Computed values

[PBEsol] NdGa [Cmcm, orthorhombic]: modulus of elasticity in shear = 18 GPa, modulus of elasticity = 50 GPa
[r²SCAN] CaAu2F8 [I422, tetragonal]: modulus of elasticity in shear = 18.3 GPa, modulus of elasticity = 47.7 GPa, Poisson's coefficient ν = 0.30, density = 5.87 g/cc, incompressibility K = 39.2 GPa, universal anisotropy index (5G_V/G_R + K_V/K_R − 6) = 0.54